DFT results

AgAu4Zn10 in R-3m
functional: r2SCAN
optical absorption per unit volume of a small spherical particle in water between 400 and 700 nm: 18 μm²/μm³
optical absorption per unit volume of a small spherical particle in water between 700 and 1350 nm: 1.7 μm²/μm³

MgRh3In3 in R-3m
functional: r2SCAN
optical absorption per unit volume of a small spherical particle in water between 400 and 700 nm: 26 μm²/μm³
optical absorption per unit volume of a small spherical particle in water between 700 and 1350 nm: 5.4 μm²/μm³

EuNpO4 in R-3m
functional: r2SCAN+U
optical absorption per unit volume of a small spherical particle in water between 400 and 700 nm: 5.9 μm²/μm³
optical absorption per unit volume of a small spherical particle in water between 700 and 1350 nm: 1.0 μm²/μm³

BaNbS3 in Pm-3m
functional: r2SCAN
optical absorption per unit volume of a small spherical particle in water between 400 and 700 nm: 9.6 μm²/μm³
optical absorption per unit volume of a small spherical particle in water between 700 and 1350 nm: 17 μm²/μm³

MgPdTe in F-43m
functional: r2SCAN
optical absorption per unit volume of a small spherical particle in water between 400 and 700 nm: 6.5 μm²/μm³
optical absorption per unit volume of a small spherical particle in water between 700 and 1350 nm: 3.4 μm²/μm³

La3N2Cl in P63/mmc
functional: r2SCAN
optical absorption per unit volume of a small spherical particle in water between 400 and 700 nm: 20 μm²/μm³
optical absorption per unit volume of a small spherical particle in water between 700 and 1350 nm: 16 μm²/μm³

La3Ag2In9 in Immm
functional: r2SCAN
optical absorption per unit volume of a small spherical particle in water between 400 and 700 nm: 13 μm²/μm³
optical absorption per unit volume of a small spherical particle in water between 700 and 1350 nm: 4.3 μm²/μm³

CaPtIn2 in Cmcm
functional: r2SCAN
optical absorption per unit volume of a small spherical particle in water between 400 and 700 nm: 17 μm²/μm³
optical absorption per unit volume of a small spherical particle in water between 700 and 1350 nm: 6.2 μm²/μm³

VSb2 in I4/mcm
functional: r2SCAN
optical absorption per unit volume of a small spherical particle in water between 400 and 700 nm: 7.7 μm²/μm³
optical absorption per unit volume of a small spherical particle in water between 700 and 1350 nm: 4.1 μm²/μm³

Ti8CN4 in P-4m2
functional: r2SCAN
optical absorption per unit volume of a small spherical particle in water between 400 and 700 nm: 17 μm²/μm³
optical absorption per unit volume of a small spherical particle in water between 700 and 1350 nm: 4.9 μm²/μm³

Hf4SnTe5 in C2/m
functional: r2SCAN+rVV10
optical absorption per unit volume of a small spherical particle in water between 400 and 700 nm: 16 μm²/μm³
optical absorption per unit volume of a small spherical particle in water between 700 and 1350 nm: 7.0 μm²/μm³

Sr3InO in C2/m
functional: r2SCAN+rVV10
optical absorption per unit volume of a small spherical particle in water between 400 and 700 nm: 44 μm²/μm³
optical absorption per unit volume of a small spherical particle in water between 700 and 1350 nm: 13 μm²/μm³

ZrTi2Ru3 in P4/mmm
functional: r2SCAN
optical absorption per unit volume of a small spherical particle in water between 400 and 700 nm: 7.1 μm²/μm³
optical absorption per unit volume of a small spherical particle in water between 700 and 1350 nm: 3.4 μm²/μm³

Mg4RhBi in C2/c
functional: r2SCAN
optical absorption per unit volume of a small spherical particle in water between 400 and 700 nm: 13 μm²/μm³
optical absorption per unit volume of a small spherical particle in water between 700 and 1350 nm: 5.3 μm²/μm³

Zr6AgC4 in Cmcm
functional: r2SCAN
optical absorption per unit volume of a small spherical particle in water between 400 and 700 nm: 15 μm²/μm³
optical absorption per unit volume of a small spherical particle in water between 700 and 1350 nm: 7.5 μm²/μm³

La6PSe2S3 in C2/m
functional: r2SCAN+rVV10
optical absorption per unit volume of a small spherical particle in water between 400 and 700 nm: 23 μm²/μm³
optical absorption per unit volume of a small spherical particle in water between 700 and 1350 nm: 26 μm²/μm³

Y3Co2Si7 in Cmmm
functional: r2SCAN
optical absorption per unit volume of a small spherical particle in water between 400 and 700 nm: 12 μm²/μm³
optical absorption per unit volume of a small spherical particle in water between 700 and 1350 nm: 5.7 μm²/μm³

La5Ni2Si in I4/mcm
functional: r2SCAN
optical absorption per unit volume of a small spherical particle in water between 400 and 700 nm: 16 μm²/μm³
optical absorption per unit volume of a small spherical particle in water between 700 and 1350 nm: 5.1 μm²/μm³

Ta2VMn in P4/mmm
functional: r2SCAN
optical absorption per unit volume of a small spherical particle in water between 400 and 700 nm: 11 μm²/μm³
optical absorption per unit volume of a small spherical particle in water between 700 and 1350 nm: 4.9 μm²/μm³

Sc2CuAl8 in P4/mmm
functional: r2SCAN
optical absorption per unit volume of a small spherical particle in water between 400 and 700 nm: 9.4 μm²/μm³
optical absorption per unit volume of a small spherical particle in water between 700 and 1350 nm: 5.4 μm²/μm³

BaCuBi3 in Pmn2_1
functional: r2SCAN+rVV10
optical absorption per unit volume of a small spherical particle in water between 400 and 700 nm: 19 μm²/μm³
optical absorption per unit volume of a small spherical particle in water between 700 and 1350 nm: 5.0 μm²/μm³

PrAlGe in I4_1md
functional: r2SCAN
optical absorption per unit volume of a small spherical particle in water between 400 and 700 nm: 15 μm²/μm³
optical absorption per unit volume of a small spherical particle in water between 700 and 1350 nm: 5.0 μm²/μm³

Pd2Pt6In in P42/mnm
functional: r2SCAN
optical absorption per unit volume of a small spherical particle in water between 400 and 700 nm: 15 μm²/μm³
optical absorption per unit volume of a small spherical particle in water between 700 and 1350 nm: 2.8 μm²/μm³

YNiAl in Pnma
functional: r2SCAN
optical absorption per unit volume of a small spherical particle in water between 400 and 700 nm: 18 μm²/μm³
optical absorption per unit volume of a small spherical particle in water between 700 and 1350 nm: 4.7 μm²/μm³